DFT results

| formula | symmetry | method | result |
|---|---|---|---|
| demicheleite-(Cl) (BiSCl) | - | PET-MAD-S 1.6+D3(BJ) (machine-learned potential) | unit cell volume 309.1 Å³; number of formula units Z 4; volume per atom 25.75 Å³ |
| marcasite FeS2 | Pnnm | r²SCAN | unit cell volume 80.83 Å³; number of formula units Z 2 |
| YAlCO | P63mc | GGA-PBEsol | volume of the conventional unit cell (Z = 2) 105.6 Å³ |
| C17H12ClN3O5 | P-1 | r2SCAN+rVV10 | unit cell volume 775.2 Å³; number of formula units Z 2; volume per atom 10.20 Å³ |
| CaCAs2 | R-3m | GGA-PBEsol | cell volume (hexagonal axes) 352.4 Å³; number of atoms in the cell 12 |
| MgScAlO4 | Imma | MACE-MPA-0 (machine-learned potential) | cell volume V (Z = 4) 307.7 Å³ |
| VIrRhZn | Imm2 | GGA-PBEsol | volume of the unit cell 106.4 Å³; number of formula units Z 2 |
| KYCo2O6 | P4/mmm | MACE-MPA-0 (machine-learned potential) | cell volume 110.4 Å³; number of formula units Z 1; volume per atom 11.04 Å³ |
| Sc3O4Br | P21/m | r²SCAN | volume of the conventional unit cell (Z = 2) 239.4 Å³ |
| HP3-SiS2 | - | GGA-PBEsol | unit cell volume (12 atoms) 260.5 Å³ |
| NaPt2Ga2 | P4/mbm | r²SCAN | unit cell volume 161.3 Å³; number of atoms in the cell 10 |
| LaTh3Se4 | Cmmm | r2SCAN+rVV10 | unit-cell volume 422.4 Å³; number of formula units Z 2 |
| ZnV4S8 | F-43m | r²SCAN | conventional cell volume 930.8 Å³; number of atoms in the cell 52; volume per atom 17.90 Å³ |
| AlPO4·2H2O | P21/c | r2SCAN+rVV10 | unit cell volume 409.0 Å³; number of formula units Z 4 |
| AuAl6Si2 | P-62m | GGA-PBEsol | volume of the unit cell 149.0 Å³; number of atoms in the cell 9; volume per atom 16.56 Å³ |
| SrMgSn2O6 | P42/nmc | r²SCAN | conventional cell volume (Z = 4) 486.0 Å³ |
| GaAl3AsPSb2 | Cm | DFT-LDA | unit cell volume 392.1 Å³; number of formula units Z 2 |
| W3Mo3Ni2 | P4mm | MACE-MPA-0 (machine-learned potential) | unit cell volume (8 atoms) 116.4 Å³; volume per atom 14.55 Å³ |
| Cu3BrF4 | P-1 | r2SCAN+U | unit cell volume (16 atoms) 230.1 Å³; volume per atom 14.38 Å³ |
| Y6FeSn2 | P-62m | GGA-PBEsol | unit cell volume (9 atoms) 236.5 Å³ |
| BaS | P63/mmc | PET-OMat-S (machine-learned potential) | volume of the unit cell (4 atoms) 132.3 Å³ |
| Cs2ScI5 | P4/mmm | r²SCAN | unit-cell volume 406.9 Å³; number of atoms in the cell 8 |
| CdP2O6 | C2/m | GGA-PBEsol | cell volume (18 atoms) 182.6 Å³ |
| Mn3FeCo4Sb2 | R-3m | r²SCAN | volume of the conventional unit cell (hexagonal axes) 387.0 Å³; number of atoms in the cell 30 |